| compound | symmetry | expt. | method | remark | highest-frequency Γ mode without LO–TO splitting [1/cm] |
|---|---|---|---|---|---|
| RbNaO | P4/nmm, tetragonal | - | r²SCAN | without LO-TO splitting | 308 |
| B1 magnesium selenide | - | - | PBEsol | without LO-TO splitting | 191 |
| sodium bifluoride | R-3m, rhombohedral | highest zone-centre phonon = 1500 cm⁻¹ (A2u, HF2 asymmetric stretch, broad band, vibrational and neutron spectroscopy) | PET-OMAD-S (machine-learned potential) | without LO-TO splitting | 1715 |
| AlB2-type zirconium diboride | - | - | PBEsol | without LO-TO splitting | 786 |
| Cu3TaTe2Se2 | Cmm2, orthorhombic | - | r²SCAN | without LO-TO splitting | 275 |
| Zr3Hf | Pm-3m, cubic | - | PET-OMAD-S (machine-learned potential) | without LO-TO splitting | 145 |
| CdCl2-type cadmium bromide | R-3m, rhombohedral | - | PBE+D3(BJ) | without LO-TO splitting | 160 |
| KLa4Ti3NbO15 | P-3, trigonal | - | r²SCAN | without LO-TO splitting | 833 |